Simulation summary

compound & space group & method & V/N [Å3/atom] \\
\hline
N2S7O5 & P1 & r2SCAN+D4 & 19 \\